Computed values

- KTiIO₆ (P312): r2SCAN + spin-orbit coupling SOC-induced valence-band spin splitting 1 meV, conduction band spin-splitting energy 0.00 meV
- K₃ZnF₅ (I4/mcm): r2SCAN + spin-orbit coupling SOC-induced valence-band spin splitting 0.00 meV, valence-band spin-splitting constant 0.00 eV Å, conduction band spin-splitting energy 0.00 meV, spin-splitting parameter α of the conduction band 0.00 eV Å
- C₅H₁₂AlN (P2₁/c): r2SCAN + spin-orbit coupling SOC-induced valence-band spin splitting 0.00 meV, valence-band spin-splitting constant 0.00 eV Å, conduction band spin-splitting energy 0.00 meV, spin-splitting parameter α of the conduction band 0.00 eV Å
- Be₂Te₇Cl₆ (Pnnm): r2SCAN + spin-orbit coupling SOC-induced valence-band spin splitting 0.00 meV, valence-band spin-splitting constant 0.00 eV Å, conduction band spin-splitting energy 0.00 meV, spin-splitting parameter α of the conduction band 0.00 eV Å
- Ba3Rh2H12 (P-3m1): r2SCAN + spin-orbit coupling SOC-induced valence-band spin splitting 0.00 meV, valence-band spin-splitting constant 0.00 eV Å, conduction band spin-splitting energy 0.00 meV, spin-splitting parameter α of the conduction band 0.00 eV Å
- Sr₂B₂S₅ (P1): r2SCAN + spin-orbit coupling SOC-induced valence-band spin splitting 18 meV, conduction band spin-splitting energy 0.00 meV
- RbS2IO8 (C2/m): r2SCAN + spin-orbit coupling SOC-induced valence-band spin splitting 0.00 meV, valence-band spin-splitting constant 0.00 eV Å, conduction band spin-splitting energy 0.00 meV, spin-splitting parameter α of the conduction band 0.00 eV Å
- K₇SrLu₂B₁₅O₃₀ (R32): r2SCAN + spin-orbit coupling SOC-induced valence-band spin splitting 11 meV, valence-band spin-splitting constant 0.11 eV Å, conduction band spin-splitting energy 0.00 meV